Calculated properties

monoclinic GaAlS₂Se in Cm, uniaxially strained by +2.4% along [010]
functional: r2SCAN meta-GGA
longest S bond length in the first coordination shell: 2.331 Å
⟨ε⊥⟩: -0.491 %

Mo2S3 in P21/m, +1.5% uniaxial strain along [010]
functional: r2SCAN meta-GGA
longest S bond length in the first coordination shell: 2.688 Å